Q: What does r2SCAN with HSE06 band edges give for H in an interstitial position in tetragonal strontium stannate in I4/mcm, No. 140 (in the growth that favours it most)?
A: The formation energy with Fermi level at valence band top (charge +1) is -1.77 eV and the formation energy with Fermi level at valence band top (charge 0) is 1.70 eV.

Q: What does LDA give for the (10-10) surface of Al3CuNi2Y3 in P-62m, No. 189 (18.1 Å film)?
A: The work function is 3.3 eV.

Task: estimate the r2SCAN+rVV10 result for amorphous Si53C47 at 2.259 g/cm³ (remark: a learned potential made the glass; this method failed its lab check; its conductivities tend to be low).
Answer: Allen-Feldman thermal conductivity (600 K) 1.09 W/(m K)

Task: estimate the r2SCAN+rVV10 result for Cl2HY in P63/mmc, No. 194.
Answer: nearest neighbours (Y–H) 2.15 Å and nearest neighbours (Y–Cl) 2.78 Å